DFT results

| compound | space group | case | observed | theory | remark | result |
|---|---|---|---|---|---|---|
| ordered Sc2P0.5As0.5Bi | P2/m | under an applied pressure of 1.5 GPa | - | HSEsol+SOC | - | volume 21.9 Å³ per atom |
| Pd2PtHf | Cmcm | (001) slab, 9.2 Å thick | - | r²SCAN+SOC | - | density of states within about 0.2 eV of the Fermi level 0.327 states/eV per atom |
| Nb2Ca4O9 | P21/c | CB electrons | - | r²SCAN with spin–orbit coupling | - | Seebeck coefficient at 300 K (doping 1e+18 per cm³) -575 μV/K; Seebeck coefficient at 300 K (doping 1e+19 per cm³) -380 μV/K; Seebeck coefficient at 300 K (doping 1e+20 per cm³) -212 μV/K; Seebeck coefficient at 300 K (doping 1e+21 per cm³) -87 μV/K |
| TaCr3La4O16 | P1 | temperature: 600 | - | Boltzmann equation in PET-OMat, on a structure that the potential relaxed and DFT didn't | - | mean width of the phonons, as a share of their frequency, at 600 K by the Boltzmann equation in a learned potential 14.82 % |
| beta-GaS | - | - | a = 3.585 Å (GaS type) | MS2 | - | lattice constant a 3.581 Å; lattice constant c 16.712 Å |
| ordered Hg0.5Cd0.5Te | P3m1 | point defect Te_Hg | - | HSE06 | further charges may be stable | transition level above valence band (+2/+1) 0.11 eV; transition level below conduction band (+2/+1) 0.50 eV; transition level above valence band (+1/0) 0.24 eV; transition level below conduction band (+1/0) 0.38 eV |
| MoO2-type TcO2 | - | - | - | r2SCAN | - | net magnetic moment 0.00 μB per atom |
| GaLa2P | Cmcm | - | - | r²SCAN+rVV10 | - | elastic constant (C44) 25.7 GPa; elastic constant (C55) 62.0 GPa; elastic constant (C66) 27.4 GPa |
| Cr2BaO4 | Pmmn | evaluated at temperature T = 600 K | - | r²SCAN+U | - | median speed (heat carriers along the best direction) 3.2 km/s; median lifetime (heat carriers along the best direction) 2.3 ps |
| Tl2Hf5N3 | R-3m | - | - | SOGGA | doubtful: it includes the strain energy of another functional's geometry | formation energy -1.26 eV per atom |
| Ta2Zn2O7 | C2/m | CB electrons | - | r²SCAN with spin–orbit coupling | - | Seebeck coefficient at 600 K (doping 1e+18 per cm³) -637 μV/K; Seebeck coefficient at 600 K (doping 1e+19 per cm³) -440 μV/K; Seebeck coefficient at 600 K (doping 1e+20 per cm³) -247 μV/K; Seebeck coefficient at 600 K (doping 1e+21 per cm³) -88 μV/K |
| MoYN3 | Ama2 | (100) slab, 11.2 Å thick | - | mBEEF | doubtful: it includes the strain energy of another functional's geometry | surface energy 1.21 J/m² |
| Ti3V | Fm-3m | - | - | LDA | - | net magnetic moment 0.00 μB per atom |
| NaIn3P2Se2 | P-4m2 | - | - | HSE06 | - | calculated smallest direct gap 1.605 eV |
| PbCrReO6 | P312 | - | - | r²SCAN+U | - | mean spins with what they induce (Cr) 3 μB |
| BiAuPd4Mg2 | R-3m | - | - | PBEsol | - | formation energy -0.48 eV per atom |
| GaMoNbC | P-3m1 | - | - | r2SCAN | - | field gradient Vzz (Nb) 4.63 ×10²¹ V/m²; field gradient's asymmetry (Nb) 0.00; quadrupole coupling size (Nb) 35.8 MHz; highest NQR line (Nb) 5.97 MHz; field gradient Vzz (Mo) -0.34 ×10²¹ V/m²; field gradient's asymmetry (Mo) 0.00 |
| InPt6Pd2 | C2/m | - | - | r2SCAN | - | formation energy -0.18 eV per atom |
| cubic perovskite CdCsBr3 | - | temperature: 600, bands: hse06, doping: 21 | - | r²SCAN's bands fitted to HSE06's (with spin-orbit coupling) | - | band gap of the bands used, in HSE06 with spin-orbit coupling, negative for an overlap 1.82 eV |
| Cd3Sb2O8 | I41/a | - | - | r²SCAN, harmonic | - | lowest optical phonon at Γ (negative if imaginary) by r2SCAN 57 cm⁻¹; highest phonon at Γ without the LO shift by r2SCAN 760 cm⁻¹; lowest phonon among the waves that double the cell (negative if imaginary) by r2SCAN 44 cm⁻¹; most imaginary phonon (negative, or 0 if there is none) by r2SCAN 0 cm⁻¹; top of the phonon spectrum by r2SCAN 760 cm⁻¹; mean phonon frequency by r2SCAN 331 cm⁻¹ |
| SnBa2Te3 | C2/c | - | - | GLLB-SC | - | hole mass (harmonic mean over directions) 1.064 m_e |
| molybdenum monocarbide (10-10)/pentatitanium trisilicide (10-10) | - | - | - | r²SCAN+rVV10 | - | work of separation 5.01 J/m²; shortest distance across 2.00 Å; contact potential 1.61 eV |
| PdCoBiO6 | P-31c | - | - | r²SCAN+U | - | formation energy -0.88 eV per atom |
| amorphous Sn29In28Al25Zn18 oxide | - | - | - | r²SCAN+rVV10 | a learned potential made the glass | Cahill-Pohl minimum thermal conductivity at 300 K 1.0 W/(m K); Cahill-Pohl minimum thermal conductivity at high temperature 1.2 W/(m K); longitudinal speed of sound 5.62 km/s; transverse speed of sound 2.79 km/s |
| C7H7Cl2N | P21/c | - | - | r²SCAN+rVV10 | - | field gradient Vzz (N) -9.43 ×10²¹ V/m²; field gradient's asymmetry (N) 0.28; quadrupole coupling size (N) 4.66 MHz; highest NQR line (N) 3.82 MHz |
| CoMgAg2F6 | P21/c | - | - | r²SCAN+U | - | electron mass (along a) 0.47 m_e; electron mass (along b) 0.49 m_e; electron mass (normal to the ab plane) 0.50 m_e |
| K2CdCr2O8·2H2O | P-1 | - | - | r2SCAN | - | electrons per atom (filled shells, O 2p) 4.8; band centre from the valence band top (filled shells, O 2p) -2.18 eV; electrons per atom (filled shells, H 1s) 0.3; band centre from the valence band top (filled shells, H 1s) -7.01 eV |
| Sn2InLa | P4/mmm | - | - | r2SCAN | - | plasma frequency 6.09 eV; rms Fermi velocity 9.14 ×10⁵ m/s; resistivity times mean free path 13.0 ×10⁻¹⁶ Ω m²; lowest plasma frequency 5.86 eV; highest plasma frequency 6.20 eV; resistivity times mean free path along best axis 12.7 ×10⁻¹⁶ Ω m² |
| FeScPH | P4/nmm | - | - | r2SCAN | - | field gradient Vzz (P) 0.83 ×10²¹ V/m²; field gradient's asymmetry (P) 0.00; field gradient Vzz (H) -0.05 ×10²¹ V/m²; field gradient's asymmetry (H) 0.00; quadrupole coupling size (H) 0.0037 MHz; highest NQR line (H) 0.0028 MHz |
| trirutile WCr2O6 | - | evaluated at temperature T = 300 K | - | r²SCAN+U | - | lattice thermal conductivity (a) 26 W/(m K); lattice thermal conductivity (b) 26 W/(m K); lattice thermal conductivity (c) 28 W/(m K) |
| NbBa3KO6 | R-3c | - | - | r2SCAN | - | electron mass (in the ab plane) 1.8 m_e; electron mass (along c) 1.1 m_e |
| La4SnBiO | Cmcm | - | - | r²SCAN+rVV10 | - | states at the Fermi level per eV per atom of its element (La 5d) 0.76; states at the Fermi level per eV per atom of its element (La 4f) 0.084; states at the Fermi level per eV per atom of its element (Sn 5s) 0.008; states at the Fermi level per eV per atom of its element (Sn 5p) 0.22; states at the Fermi level per eV per atom of its element (Bi 6s) 0.004; states at the Fermi level per eV per atom of its element (Bi 6p) 0.087 |